Calculations on NbRb$_3$F$_7$ (Cm) with r2SCAN meta-GGA yield an energy above hull of 21 meV/atom, a cohesive energy of 4.53 eV/atom and a density of 3.72 g/cm³.
Calculations on TiPt$_3$Ag$_2$Se$_6$ (P-3m1) with r2SCAN+rVV10 yield a net moment of 0.0 μB/atom.